Calculated properties

Within HSE06, TbIrSi3 (space group I4mm, no. 107) is found to have a undoped Seebeck coefficient (a, 300 K) of 2 μV/K, a undoped Seebeck coefficient (a, 600 K) of 4 μV/K, a undoped Seebeck coefficient (a, 900 K) of 3 μV/K, a undoped Seebeck coefficient (c, 300 K) of 3 μV/K, a undoped Seebeck coefficient (c, 600 K) of 7 μV/K and a undoped Seebeck coefficient (c, 900 K) of 10 μV/K.

Within r2SCAN+SOC, BaCaSi (space group P4/nmm, no. 129) (remark: The undoped crystal's own electrons and holes change the coefficient by 10 μV/K or more up to 10¹⁸ per cm³ at 300 K, up to 10²⁰ at 600 K and up to 10²⁰ at 900 K, and the second set's often at heavier doping and lower temperature too. Those values, of which some even have their sign reversed, hang on the gap, and on giving electrons and holes the same relaxation time. r2SCAN usually makes a gap too narrow. HSE06 gives these bands a gap of 0.44 eV) is found to have a undoped Seebeck coefficient (300 K) of -275 μV/K, a undoped Seebeck coefficient (600 K) of -143 μV/K and a undoped Seebeck coefficient (900 K) of -100 μV/K.

Li2BaMg2Ge2 (space group R-3m, no. 166) was studied in r2SCAN+SOC (remark: The undoped crystal's own electrons and holes change the coefficient by 10 μV/K or more up to 10²⁰ per cm³ at 300 K, up to 10²⁰ at 600 K and up to 10²⁰ at 900 K, and the second set's often at heavier doping and lower temperature too. Those values, of which some even have their sign reversed, hang on the overlap, and on giving electrons and holes the same relaxation time. r2SCAN can close a real gap. HSE06 gives these bands no gap), where its undoped Seebeck coefficient (300 K) equals -34 μV/K, its undoped Seebeck coefficient (600 K) equals -37 μV/K and its undoped Seebeck coefficient (900 K) equals -37 μV/K.

Sr2Bi3 (space group Pnna, no. 52) was studied in r2SCAN+SOC (remark: The undoped crystal's own electrons and holes change the coefficient by 10 μV/K or more up to 10²¹ per cm³ at 300 K, up to 10²¹ at 600 K and up to 10²¹ at 900 K, and the second set's often at heavier doping and lower temperature too. Those values, of which some even have their sign reversed, hang on the overlap, and on giving electrons and holes the same relaxation time. r2SCAN can close a real gap. HSE06 gives these bands no gap), where its undoped Seebeck coefficient (300 K) equals -8 μV/K, its undoped Seebeck coefficient (600 K) equals -14 μV/K and its undoped Seebeck coefficient (900 K) equals -18 μV/K.

chalcopyrite ZnGeAs2 (space group I-42d, no. 122) was studied in HSE06+SOC, where its undoped Seebeck coefficient (600 K) equals -550 μV/K and its undoped Seebeck coefficient (900 K) equals -349 μV/K.

CaZnGe (space group P-6m2, no. 187) was studied in r2SCAN+SOC (remark: The undoped crystal's own electrons and holes change the coefficient by 10 μV/K or more up to 10²¹ per cm³ at 300 K, up to 10²¹ at 600 K and up to 10²¹ at 900 K, and the second set's often at heavier doping and lower temperature too. Those values, of which some even have their sign reversed, hang on the overlap, and on giving electrons and holes the same relaxation time. r2SCAN can close a real gap. HSE06 gives these bands no gap), where its undoped Seebeck coefficient (300 K) equals -10 μV/K, its undoped Seebeck coefficient (600 K) equals -7 μV/K and its undoped Seebeck coefficient (900 K) equals 3 μV/K.

HfTi2Pt4Sb4 (space group I-42m, no. 121) was studied in r2SCAN+SOC (remark: The undoped crystal's own electrons and holes change the coefficient by 10 μV/K or more up to 10¹⁹ per cm³ at 900 K, and the second set's often at heavier doping and lower temperature too. Those values hang on the gap, and on giving electrons and holes the same relaxation time. HSE06 gives these bands a gap of 1.36 eV), where its undoped Seebeck coefficient (a, 600 K) equals 297 μV/K, its undoped Seebeck coefficient (a, 900 K) equals 201 μV/K, its undoped Seebeck coefficient (c, 600 K) equals -294 μV/K and its undoped Seebeck coefficient (c, 900 K) equals -160 μV/K.

Cs2Ni3S4 (space group P63/mmc) was studied in r2SCAN+SOC (remark: The undoped crystal's own electrons and holes change the coefficient by 10 μV/K or more up to 10¹⁹ per cm³ at 900 K, and the second set's often at heavier doping and lower temperature too. Those values, of which some even have their sign reversed, hang on the gap, and on giving electrons and holes the same relaxation time. r2SCAN usually makes a gap too narrow), where its undoped Seebeck coefficient (a, 600 K) equals -559 μV/K and its undoped Seebeck coefficient (a, 900 K) equals -479 μV/K.

Within HSE06+SOC, ordered AgTe0.5S0.5 (space group Cmc21, no. 36) is found to have a undoped Seebeck coefficient (c, 300 K) of -89 μV/K, a undoped Seebeck coefficient (c, 600 K) of -133 μV/K and a undoped Seebeck coefficient (c, 900 K) of -152 μV/K.

BaAu2GeSe2S2 (space group C2) was studied in r2SCAN+SOC (remark: The undoped crystal's own electrons and holes change the coefficient by 10 μV/K or more up to 10¹⁸ per cm³ at 900 K, and the second set's often at heavier doping and lower temperature too. Those values hang on the gap, and on giving electrons and holes the same relaxation time. r2SCAN usually makes a gap too narrow. HSE06 gives these bands a gap of 1.38 eV), where its undoped Seebeck coefficient (best conducting, 600 K) equals 205 μV/K, its undoped Seebeck coefficient (best conducting, 900 K) equals 157 μV/K, its undoped Seebeck coefficient (second, 600 K) equals -97 μV/K, its undoped Seebeck coefficient (second, 900 K) equals -60 μV/K, its undoped Seebeck coefficient (third, 600 K) equals -594 μV/K and its undoped Seebeck coefficient (third, 900 K) equals -410 μV/K.

Within r2SCAN+SOC, La2Pd2O5 (space group P42/m, no. 84) (remark: The undoped crystal's own electrons and holes change the coefficient by 10 μV/K or more up to 10¹⁸ per cm³ at 900 K, and the second set's often at heavier doping and lower temperature too. Those values hang on the gap, and on giving electrons and holes the same relaxation time. r2SCAN usually makes a gap too narrow. HSE06 gives these bands a gap of 2.84 eV; The holes are so heavy that they may hop rather than move in bands, which the calculation assumes) is found to have a undoped Seebeck coefficient (900 K) of -638 μV/K.

Within r2SCAN+SOC, Sr2SnSbP (space group P21/m) (remark: The undoped crystal's own electrons and holes change the coefficient by 10 μV/K or more up to 10¹⁸ per cm³ at 600 K and up to 10¹⁹ at 900 K, and the second set's often at heavier doping and lower temperature too. Those values, of which some even have their sign reversed, hang on the gap, and on giving electrons and holes the same relaxation time. r2SCAN usually makes a gap too narrow. HSE06 gives these bands a gap of 0.83 eV) is found to have a undoped Seebeck coefficient (600 K) of -426 μV/K and a undoped Seebeck coefficient (900 K) of -302 μV/K.

Within r2SCAN+SOC, GeP3 (space group R-3m) (remark: The undoped crystal's own electrons and holes change the coefficient by 10 μV/K or more up to 10²¹ per cm³ at 300 K, up to 10²¹ at 600 K and up to 10²¹ at 900 K, and the second set's often at heavier doping and lower temperature too. Those values hang on the overlap, and on giving electrons and holes the same relaxation time. r2SCAN can close a real gap. HSE06 gives these bands no gap) is found to have a undoped Seebeck coefficient (300 K) of 3 μV/K, a undoped Seebeck coefficient (600 K) of 6 μV/K and a undoped Seebeck coefficient (900 K) of 9 μV/K.

Within r2SCAN+SOC, Au3GeP7 (space group P21/m, no. 11) (remark: The undoped crystal's own electrons and holes change the coefficient by 10 μV/K or more up to 10²⁰ per cm³ at 300 K, up to 10²¹ at 600 K and up to 10²¹ at 900 K, and the second set's often at heavier doping and lower temperature too. Those values hang on the overlap, and on giving electrons and holes the same relaxation time. r2SCAN can close a real gap. HSE06 gives these bands no gap) is found to have a undoped Seebeck coefficient (third, 300 K) of 30 μV/K, a undoped Seebeck coefficient (third, 600 K) of 37 μV/K and a undoped Seebeck coefficient (third, 900 K) of 36 μV/K.

Ba2PdH4 (space group Pnma, no. 62) was studied in r2SCAN+SOC, where its undoped Seebeck coefficient (900 K) equals -474 μV/K.

Within r2SCAN+SOC, BiAsTe3 (space group P21/m) (remark: The undoped crystal's own electrons and holes change the coefficient by 10 μV/K or more up to 10¹⁸ per cm³ at 300 K, up to 10²⁰ at 600 K and up to 10²⁰ at 900 K, and the second set's often at heavier doping and lower temperature too. Those values, of which some even have their sign reversed, hang on the gap, and on giving electrons and holes the same relaxation time. r2SCAN usually makes a gap too narrow. HSE06 gives these bands a gap of 0.40 eV) is found to have a undoped Seebeck coefficient (300 K) of -77 μV/K, a undoped Seebeck coefficient (600 K) of -74 μV/K and a undoped Seebeck coefficient (900 K) of -65 μV/K.